Computed values

Ni4N [Pm-3m], -1.2% biaxial strain in the (001) plane by PBEsol+DMFT → largest lasting moment of a d shell in the paramagnet 0.789 μB, largest instantaneous moment of a d shell 1.068 μB
Ni(100) contact to 1L-MoS₂ by r2SCAN+rVV10 with HSE06 band edges (remark: this method failed a lab check: a barrier's change between two contacts, against spectra) → electron barrier 0.806 eV, hole barrier 1.27 eV
C₈H₁₀CuNS [#146] by r2SCAN+rVV10 → energy above hull 170 meV/atom, cohesive energy 4.66 eV/atom, density 1.75 g/cm³
BaSr₂AlO₄F [#140], S(F) by hybrid DFT (HSE06) → transition level above valence band (0/-1) 0.82 eV, transition level below conduction band (0/-1) 5.30 eV
BaNiO₃ [#62], temperature: 300 by DFT (r2SCAN) → lattice thermal conductivity in its best direction at 300 K by the Boltzmann equation in r2SCAN 40.72 W/(m K), mean lattice thermal conductivity with one isotope of each element at 300 K by the Boltzmann equation in r2SCAN 17.20 W/(m K), share of the heat-carrying phonons' scattering that is by four-phonon collisions at 300 K by the Boltzmann equation in r2SCAN 10.3 %, free path beyond which half of the heat is carried at 300 K by the Boltzmann equation in r2SCAN 22.9 nm, lattice thermal conductivity along a at 300 K by the Boltzmann equation in r2SCAN 40.72 W/(m K), lattice thermal conductivity along b at 300 K by the Boltzmann equation in r2SCAN 3.23 W/(m K)
MgHfPd₆ [#123] by DFT (r2SCAN) → permittivity at 633 nm (ε1) 19, permittivity at 633 nm (ε2) 24
YIn3S6 [P21/m] by DFT (r2SCAN) → net magnetic moment 0.0 μB/atom
LiNbO3-type ZnSnO₃, +2% (112̄0) biaxial strain by PET-OMAD-S+D3(BJ) (machine-learned potential) → volume 11 Å³/atom
Sr2MoO4 [Pbca] by hybrid DFT (HSE06) → calculated least direct gap 1.45 eV
La₃WO₆(BO₃) [#173], holes by HSE06 + SOC (remark: The holes are so heavy that they may hop rather than move in bands, which the calculation assumes) → Seebeck coefficient at 900 K (doping 1e+18 per cm³) 856 μV/K, Seebeck coefficient at 900 K (doping 1e+19 per cm³) 658 μV/K, Seebeck coefficient at 900 K (doping 1e+20 per cm³) 459 μV/K, Seebeck coefficient at 900 K (doping 1e+21 per cm³) 258 μV/K
V₄GeC₂Sb [#187] by DFT (r2SCAN) → field gradient Vzz (Ge) -17.2 ×10²¹ V/m², field gradient's asymmetry (Ge) 0.00, quadrupole coupling size (Ge) 81.3 MHz, highest NQR line (Ge) 13.6 MHz, field gradient Vzz (C) 0.17 ×10²¹ V/m², field gradient's asymmetry (C) 0.00
BaNbAs [#129] by r2SCAN+rVV10 → permittivity at 633 nm (ε1) 7.4, permittivity at 633 nm (ε2) 9.1
a-Al₀.₅₄Si₀.₄₆O₁.₂₈N₀.₃ by r2SCAN+rVV10 (remark: a learned potential made the glass) → density 2.820 g/cm³, Young's modulus 126 GPa, mean coordination of the cations 4.22, mean bond length 1.753 Å, formation energy -2.66 eV/atom
Zr₅Ti₇O₂₄ [#3] by r2SCAN + SOC → valence spin splitting 0.00 meV, conduction spin splitting 0.00 meV
MgCa₂F₆ [#162], uniaxial strain ε = -1.5% along [0001] by DFT (LDA) → energy relative to the unstrained cell 0.674 meV/atom, uniaxial stress, positive in tension -0.761 GPa
GeS [P3m1], at 300 K by r2SCAN+rVV10 → median speed (heat carriers along the best direction) 2.2 km/s, median lifetime (heat carriers along the best direction) 10 ps
NaLa₂(CO₃)₃F [#187] by DFT (r2SCAN) → electron density of states mass 3.7 m_e, effective density of conduction states at 300 K 1.8e+20 per cm³, distance to the next conduction band 0.19 eV, hole mass 2.1 m_e, hole density of states mass 3.5 m_e, effective density of valence states at 300 K 1.7e+20 per cm³
Ag₆Zn₃Al₂ [#166] by DFT (r2SCAN) → width of hyperbolic range 0.00 eV, mean interband ε2 from 800 to 2500 nm 46
Mg₃CdHg₂Te₆ [#12] by DFT-PBEsol → hole mass (harmonic mean over directions) 0.592 m_e
Ca₃Ag₂Ge₂ [#57] by hybrid DFT (HSE06) → calculated band gap 0.0 eV
ZnF₂(110)/AlO₂H(100) junction by r2SCAN+rVV10 with HSE06 band edges → valence offset (film less substrate) -1.40 eV, conduction offset (film less substrate) -3.10 eV
MgAlNS [#123] by TASK → hole mass (harmonic mean over directions) 0.468 m_e
Li₃TaO₄ [#12], +2% (001) biaxial strain by HSE06+BSE → binding energy of the lowest direct exciton 1.143 eV, energy of the lowest bright exciton 2.971 eV, refractive index at 589 nm with excitons 2.061
Hf2ZrNi4Bi4 [I-42m] by DFT (r2SCAN) → calculated least direct gap 1.06 eV, calculated band gap with spin-orbit coupling 0.60 eV
Hg₂CdS₃ [#36], holes by r2SCAN + SOC (remark: The undoped crystal's own electrons and holes change the coefficient by 10 μV/K or more up to 10¹⁸ per cm³ at 600 K and up to 10¹⁹ at 900 K, and the second set's often at heavier doping and lower temperature too. Those values, of which some even have their sign reversed, hang on the gap, and on giving electrons and holes the same relaxation time. r2SCAN usually makes a gap too narrow. HSE06 gives these bands a gap of 1.02 eV) → highest power factor over relaxation time (with a coefficient of at least 100 microvolt per K, 300 K) 8.9 ×10¹⁰ W/(m K² s)
HgZnS₂ [#115] by DFT (r2SCAN) → isochoric specific heat at 298 K 0.279 J/(g K)
MgPd₂Al₃ [#191] by DFT (r2SCAN) → mean Bader charge (Mg) 1.61 e, mean Bader charge (Pd) -2.75 e, mean Bader charge (Al) 1.30 e
RbLi₆TaO₆ [#166] by DFT (r2SCAN) → shear modulus 63.4 GPa, Young's modulus 158 GPa, Poisson ratio 0.24, density 4.73 g/cm³, hydrostatic bulk modulus 102 GPa, universal anisotropy index 0.49
Sr₂BiGeSe₅ [#36] by r2SCAN+rVV10 → field gradient Vzz (Bi) -23.1 ×10²¹ V/m², field gradient's asymmetry (Bi) 0.15, quadrupole coupling size (Bi) 236 MHz, highest NQR line (Bi) 39.3 MHz, field gradient Vzz (Ge) -6.42 ×10²¹ V/m², field gradient's asymmetry (Ge) 0.55
AlCl3 [R-3], at 3 GPa by HSE06+D3 (remark: without LO-TO splitting) → highest zone-center phonon frequency 464 cm-1
CsK₂CdBr₅ [#140] by r2SCAN+rVV10 shifted to the HSE06 gap → refractive index at 589 nm (across c) 1.77, refractive index at 589 nm (along c) 1.80
ZrTeS4 [C2/m] by r2SCAN+rVV10 → calculated band gap 1.1 eV